AsS$_{3}$Y [Ama2] was studied in r²SCAN+rVV10 and r²SCAN, where its Fröhlich α (electrons) equals 0.798, its e⁻ polaron binding energy equals 29 meV, its electron polaron mass equals 0.34 m0, its hole Fröhlich coupling constant equals 1.07, its binding energy E$_{pol}$ of a hole polaron equals 40 meV and its hole-polaron mass m$_{pol}$ equals 0.67 m0.